DFT results

r2SCAN+U gives Ag₄CoF₇ (space group P1̄, no. 2) a band gap pressure coefficient of -99.0 meV/GPa, a calculated volumetric deformation potential of the energy gap of 4.13 eV, a calculated volume deformation potential of the minimum direct band gap of 4.04 eV, a fractional change in magnetic moment per fractional change in volume of 0.14 and a bulk modulus of 41.7 GPa.
r2SCAN+U gives K2NiO2 (space group I4/mmm) a highest spin moment in any atom-centred sphere of 1.36 Bohr magnetons.
r2SCAN meta-GGA predicts that SrSnTeO₆ (space group P312, no. 149) (600 K) has a phonon frequency below which 50% of the heat is carried of 70 cm^-1 and a phonon frequency below which 90% of the heat is carried of 176 cm^-1.
r2SCAN meta-GGA gives MgHfN₂ (space group Pnma, no. 62) (300 K) a lattice thermal conductivity of 23 W/mK, an isotopically pure κph of 23 W/mK, a lattice thermal conductivity including grain-boundary scattering (100 nm grains) of 9.4 W/mK, a lattice thermal diffusivity αL of 9.7 mm²/s, a CV/V of 2.37 MJ/(m³ K) and a heat-capacity-weighted anharmonic linewidth (% of frequency) of 0.99.
DFT (PBEsol) gives BaLuLiS₂Te (space group Cmcm, no. 63) a formation energy from the elements of -1.7 eV atom⁻¹.
r2SCAN+rVV10 gives tetragonal tin monoxide (001) with a cubic copper tantalum selenide (100) overlayer a shortest interatomic distance across the interface of 2.58 Å.
r2SCAN meta-GGA gives a neutral O vacancy in Ti3SnO8 (space group Immm) (O-rich) a formation energy E_f of 3.9 eV.
r2SCAN+SOC predicts that holes in hexagonal dilithium peroxide has a thermopower S with 1e+18 carriers/cm³ at 900 K of 891 μV K⁻¹, a thermopower S with 1e+19 carriers/cm³ at 900 K of 693 μV K⁻¹, a thermopower S with 1e+20 carriers/cm³ at 900 K of 495 μV K⁻¹ and a thermopower S with 1e+21 carriers/cm³ at 900 K of 297 μV K⁻¹.
r2SCAN meta-GGA gives BaMoN3 (space group C2/m) a B0 of 109 GPa.
r2SCAN meta-GGA predicts that Ti4GaSiN2 (space group P-6m2) has a spectral position of the reflectivity minimum of 610 nm and a reflectance R(λ_dip) of 51 %.
BEEF-vdW predicts that Cs₂GeCl₅I (space group I4mm, no. 107) has a lowest q = 0 optical phonon frequency ν_opt (minus sign if imaginary) of 35.37 cm^-1.
r2SCAN+SOC predicts that BaSrHfS₄ (space group Cmmm, no. 65) ((001) in-plane biaxial strain of +0.5%) (remark: doubtful) has an effective mass of electrons of 0.27 m₀.
r2SCAN+rVV10 gives P6/mmm SrPd5(10-10) on Cmcm KCuO2(010) a shortest interatomic distance across the interface of 2.33 Å and an interfacial dipole shift of 1.08 eV.
HSE06 hybrid DFT predicts that Fr₂LiYBr₆ (space group Fm3̄m, no. 225) has a calculated energy gap of 5.3 eV.
HSE06+SOC gives holes in InS (space group I4/mmm) a thermopower S with 1e+18 carriers/cm³ at 900 K of 120 μV K⁻¹, a thermopower S with 1e+19 carriers/cm³ at 900 K of 383 μV K⁻¹, a thermopower S with 1e+20 carriers/cm³ at 900 K of 232 μV K⁻¹ and a thermopower S with 1e+21 carriers/cm³ at 900 K of 103 μV K⁻¹.
r2SCAN+U, with HSE06's ε∞ gives ZrVO4 (space group P2/c) an ε(0) of 25.
r2SCAN+rVV10 predicts that C₁₂H₁₄Cu₃N₁₆O₆ (space group P1̄, no. 2) has a N 2p orbital occupancy per atom of 3.3, a centre of gravity of the occupied N 2p states with respect to the top of the valence band of -5.29 eV, a H 1s orbital occupancy per atom of 0.6 and a centre of gravity of the occupied H 1s states with respect to the top of the valence band of -6.13 eV.
HSE06 hybrid DFT gives Cs₂V₃MoF₁₂ (space group R3̄m, no. 166) a maximum absolute site-projected moment within V spheres of 2.02 Bohr magnetons and a maximum absolute site-projected moment within Mo spheres of 1.75 Bohr magnetons.
r2SCAN meta-GGA predicts that Sc2Zr2Ag (space group I4/mmm) has a worst-axis resistivity scaling figure of merit ρ0 × λ of 16.2 ×10⁻¹⁶ Ω m².
PET-OMat-S (machine-learned potential) predicts that Zn₆MgS₆Se (space group R3m, no. 160) has a B0 of 65 GPa.
HSE06 hybrid DFT predicts that an Y_Hf-Ta_Hf pair in hafnium zirconate (space group Pc, no. 7) (chemically ordered alloy) has a metastable (1-/2-) double acceptor level above the valence band of 5.24 eV, a metastable (1-/2-) double acceptor level below the conduction band of 0.34 eV, a metastable (2-/3-) triple acceptor level above the valence band of 5.30 eV and a metastable (2-/3-) triple acceptor level below the conduction band of 0.29 eV.
r2SCAN meta-GGA gives La₂AuZn₃Ge₄ (space group P4̄m2, no. 115) a reflectivity (450 nm) of 59 %, a reflectivity (550 nm) of 57 %, a reflectivity (633 nm) of 59 % and a reflectivity (650 nm) of 59 %.
r2SCAN+rVV10 predicts that K₃PaU₂S₆ (space group C2/m, no. 12) has a DOS at EF with SOC of 0.26 per eV per atom.
DFT-LDA gives Ca₄As₂HBr (space group R3̄m, no. 166) a formation energy from the elements of -1.3 eV atom⁻¹.